DFT results

r2SCAN meta-GGA gives Y6InAl (space group P4/mmm, no. 123) an Al 3p electron count per atom (filled states) of 2.5 and a mean energy of the filled aluminum 3p states measured from the Fermi level of -1.60 eV.

r2SCAN meta-GGA gives HgAl9 (space group P4/nmm, no. 129) (treated as non-magnetic) an atomic volume of 17.0 A^3/atom.

DFT (PBEsol) predicts that KNaMgSiS4 (space group I222, no. 23) has a formation energy per atom of -1.16 eV atom⁻¹.

HSE06 hybrid DFT gives N on O's site in Zn2BeO3 (space group Imm2) (site 4d at 0 0.15 0.21) an acceptor ionization energy (0/-) of 1.90 eV and a (0/-) CTL below the CBM of 1.67 eV.

r2SCAN meta-GGA predicts that ZnScInF6 (space group P312) has a fluorine electric field gradient (Vzz) of -3.76 ×10²¹ V/m² and a F quadrupolar asymmetry parameter ηQ of 0.99.

r2SCAN+rVV10 gives C4H4CdN10 (space group Pbcn, no. 60) (calculated at 300 K) a cubic-to-harmonic force ratio in percent at classical thermal displacements of 11.

HSE06 hybrid DFT gives Sr6Sb2AsBr3 (space group C2/m, no. 12) a calculated band gap of 1.75 eV.

r2SCAN meta-GGA gives Hf2TaC2 (space group C2/c, no. 15) a Hf-5d N(EF) per eV per Hf atom of 0.41, a Ta-5d N(EF) per eV per Ta atom of 0.51 and a C-2p N(EF) per eV per C atom of 0.091.

r2SCAN meta-GGA gives PrNi2Bi2 (space group P4/nmm, no. 129) a real part of the dielectric constant at a wavelength of 633 nm of -1.3 and an imaginary part of the dielectric function at 633 nm of 19.

r2SCAN meta-GGA predicts that the Ca5Pt2 (001) surface (space group C2/c, no. 15) (3.7 Å thick) has a surface energy of 0.71 J/m^2.

r2SCAN+U+rVV10 predicts that NaLiFe2Cl8 (space group I-4m2) has a dNN(Fe–Cl) of 2.20 Å, a dNN(Li–Cl) of 2.68 Å and a dNN(Na–Cl) of 2.72 Å.

GW (G0W0@r2SCAN) gives Nb substituting for Sn in Cu2ZnSnS4 (space group Pmn21) (1 in 4) a calculated maximum bandgap in the neighbourhood of the Fermi energy of 0.564 eV.

r2SCAN meta-GGA predicts that the PdSe (310) surface (space group P42/mbc, no. 135) has a surface energy of 0.76 J/m^2.

r2SCAN meta-GGA gives Na2BiInS4 (space group P2/m) an energy above the hull (EAH) of 18 meV/atom, an energy of cohesion of 3.31 eV atom⁻¹, a volumetric mass density of 4.59 g/cc and a ΔHf (incl. SOC) of -0.928 eV atom⁻¹.

DFT (PBEsol) gives CrPd4Au3 (space group I4/mmm) (spins alternating (110) planes) a density of states within about 0.4 eV of the Fermi energy of 0.815 states/eV per atom, a maximum local spin moment of 3.039 Bohr magnetons and a ΔE vs. ferromagnetic start of -19.22 meV per Cr atom.

r2SCAN meta-GGA predicts that BaVS3 (space group Cmc21, no. 36) has an average spin moment per V atom including induced moments of 1 Bohr magnetons.

r2SCAN+U+rVV10 gives Ba2FeCl6 (space group P21/c, no. 14) a Ba 5p electron count per atom (filled states) of 6.0, a VBM-referenced center of mass of the occupied Ba 5p partial DOS of -11.54 eV, a Fe 3d electron count per atom (filled states) of 6.2, a VBM-referenced center of mass of the occupied Fe 3d partial DOS of -3.41 eV, a Cl 3p electron count per atom (filled states) of 5.7 and a VBM-referenced center of mass of the occupied Cl 3p partial DOS of -2.35 eV.

DFT-LDA predicts that the AuGaS2 (010) surface (space group Cc, no. 9) (16.8 Å thick) has a surface ionization energy of 6.02 eV.

r2SCAN meta-GGA predicts that Mn2Pd6B (space group Fm-3m, no. 225) has a largest site-resolved magnetic moment of 4.36 Bohr magnetons, a net magnetization of 0.85 T, an absolute value of the spin polarization at EF of 49 % and a FM stabilisation energy against the most favourable competing order of 28 meV per magnetic atom.

r2SCAN meta-GGA predicts that ScTi5Zn6 (space group C2/m, no. 12) has a maximum sphere-projected spin moment of 0.84 Bohr magnetons.

r2SCAN meta-GGA gives LaMgIn2Al (space group I-4m2, no. 119) a La-5d N(EF) per eV per La atom of 1.07, a La-4f N(EF) per eV per La atom of 0.20, an In-5s N(EF) per eV per In atom of 0.15, an In-5p N(EF) per eV per In atom of 0.30 and an Al-3p N(EF) per eV per Al atom of 0.24.

r2SCAN+rVV10 predicts that non-crystalline Zn0.79Ge0.21O1.21 (remark: a learned potential made the glass) has a specific mass of 5.24 g/cc.

r2SCAN with HSE06 band edges predicts that a C atom occupying an O lattice site (C(O)) in xenotime YPO4 (remark: further charges may be stable) has a (2+/0) CTL above the VBM of 2.00 eV, a (2+/0) CTL below the CBM of 5.82 eV, an acceptor ionization energy (0/-) of 4.14 eV, a (0/-) CTL below the CBM of 3.68 eV, a (-/2-) CTL above the VBM of 5.24 eV and a (-/2-) CTL below the CBM of 2.58 eV.

r2SCAN+rVV10 predicts that InPSe2S2 (space group C2, no. 5) has a rigidity modulus of 13.4 GPa, a Young's modulus E of 34.1 GPa, a ν of 0.27, a volumetric mass density of 3.93 g/cc, a bulk modulus of 24.0 GPa and a universal elastic anisotropy index of 2.3.